First-principles data

r²SCAN run on Ga2Al2As3Bi in Cm finished: average volume per atom = 25.1 Å³/atom
r²SCAN+rVV10 run on C15H13N3O5SZn in P-1 finished: average volume per atom = 9.4 Å³/atom